Calculated properties

Task: estimate the DFT-PBE result for FeNbF$_6$ [Fm$\bar{3}$m, cubic].
Answer: unit cell volume (Z = 4) 530.6 Å³ and volume per atom 16.58 Å³

Q: What does DFT-PBEsol give for NaRhAs [P21/c]?
A: The volume of the conventional unit cell (12 atoms) is 221.5 Å³.

Task: estimate the r2SCAN0 result for AlB2-type HfB$_2$ [P6/mmm, hexagonal].
Answer: conventional cell volume 29.49 Å³ and number of formula units Z 1

Q: What does r2SCAN+rVV10 give for PtPd$_2$Te$_3$Se$_3$ [R3, rhombohedral]?
A: The volume of the conventional unit cell (hexagonal axes) is 599.3 Å³ and the number of atoms in the cell is 27.

Q: What does DFT-r2SCAN give for YAlF$_6$ [Fm$\bar{3}$m, cubic]?
A: The volume of the unit cell is 502.4 Å³ and the number of formula units Z is 4.

Task: estimate the r2SCAN+U+rVV10 result for K$_2$NiMnCl$_6$ [P4/mmm, tetragonal].
Answer: volume of the conventional unit cell (10 atoms) 234.5 Å³

Task: estimate the DFT-PBEsol result for FeSn [P6/mmm, hexagonal].
Answer: unit-cell volume (Z = 3) 102.7 Å³

Q: What does Stillinger-Weber (force field) give for Cd$_3$ZnSTeSe$_2$ [Amm2, orthorhombic]?
A: The unit cell volume is 431.5 Å³, the number of formula units Z is 2 and the volume per atom is 26.97 Å³.

Task: estimate the DFT-PBEsol result for LaGa$_2$N$_3$ [P$\bar{3}$m1, trigonal].
Answer: volume of the conventional unit cell (Z = 1) 72.11 Å³

Task: estimate the DFT-r2SCAN result for Ca$_4$MnGe [P4/nmm, tetragonal].
Answer: unit cell volume 389.3 Å³ and number of atoms in the cell 12

Q: What does AM05 give for Pb$_2$CdS$_3$ [Immm, orthorhombic]?
A: The conventional cell volume (12 atoms) is 286.2 Å³.

Task: estimate the DFT-r2SCAN result for YPdPt2Si2 [P-3m1].
Answer: cell volume V (Z = 1) 101.4 Å³

Q: What does DFT-r2SCAN give for orthorhombic PbHfO$_3$ [Pbam, orthorhombic]?
A: The conventional cell volume (40 atoms) is 564.0 Å³.

Task: estimate the SevenNet-l3i5 (machine-learned potential) result for NaScCdCl$_6$ [P3, trigonal].
Answer: volume of the unit cell 209.1 Å³ and number of atoms in the cell 9

Q: What does SevenNet-0 (machine-learned potential) give for Si$_3$GeO$_8$ [Cm, monoclinic]?
A: The unit cell volume is 223.3 Å³ and the number of formula units Z is 2.

Task: estimate the r2SCAN+rVV10 result for Hf$_2$Te$_3$S [C2/m, monoclinic].
Answer: unit cell volume (24 atoms) 728.9 Å³ and volume per atom 30.37 Å³

Q: What does vdW-DF2 give for BaAu$_2$Ga$_2$ [I4/mmm, tetragonal]?
A: The unit cell volume is 271.4 Å³ and the number of atoms in the cell is 10.

Task: estimate the r2SCAN+rVV10 result for Pb$_4$Bi$_2$Te$_7$ [R$\bar{3}$m, rhombohedral].
Answer: volume of the conventional unit cell (hexagonal axes, Z = 3) 1346 Å³

Q: What does DFT-PBEsol give for α-Gd?
A: The unit-cell volume (2 atoms) is 62.71 Å³.

Q: What does EAM (force field) give for PtCu$_3$ [Fmmm, orthorhombic]?
A: The conventional cell volume is 189.2 Å³, the number of formula units Z is 4 and the volume per atom is 11.83 Å³.

Task: estimate the AM05+U result for Li$_2$SrCrO$_4$ [I$\bar{4}$2m, tetragonal].
Answer: conventional cell volume (16 atoms) 189.7 Å³

Q: What does DFT-PBE give for La2Rh5B4 [Fmmm]?
A: The volume of the unit cell is 634.0 Å³ and the number of formula units Z is 4.

Q: What does DFT-r2SCAN give for Lu2CoGe2 [C2/m]?
A: The unit cell volume (Z = 4) is 366.8 Å³.

Q: What does PET-OMat-S (machine-learned potential) give for V$_2$Co$_3$Pt [C2, monoclinic]?
A: The unit cell volume is 147.2 Å³, the number of atoms in the cell is 12 and the volume per atom is 12.26 Å³.

Q: What does AM05 give for TiSe [Pnma]?
A: The unit cell volume is 134.6 Å³ and the number of formula units Z is 4.

Q: What does rigid-ion Morse (force field) give for ZrO$_2$ [P3$_1$21, trigonal]?
A: The unit cell volume is 250.3 Å³ and the number of atoms in the cell is 9.

Task: estimate the r2SCAN+U+rVV10 result for Rb$_6$VCl$_8$ [Fm$\bar{3}$m, cubic].
Answer: conventional cell volume 2110 Å³ and number of atoms in the cell 60

Q: What does DFT-r2SCAN give for Sn$_3$Pb$_2$Si$_3$ [Amm2, orthorhombic]?
A: The conventional cell volume (16 atoms) is 486.4 Å³ and the volume per atom is 30.40 Å³.

Q: What does LAK give for Zn$_3$Se$_2$Te [I$\bar{4}$m2, tetragonal]?
A: The unit-cell volume is 310.4 Å³, the number of formula units Z is 2 and the volume per atom is 25.87 Å³.

Q: What does DFT-PBEsol give for CaAl2SeTe3 [P1]?
A: The unit-cell volume is 212.8 Å³ and the number of atoms in the cell is 7.

Task: estimate the DFT-PBEsol result for BaAg$_2$SiTe$_3$Se [Cmm2, orthorhombic].
Answer: cell volume 939.3 Å³ and number of formula units Z 4

Q: What does DFT-r2SCAN give for AlIn3Te4 [I422]?
A: The unit cell volume (16 atoms) is 513.4 Å³.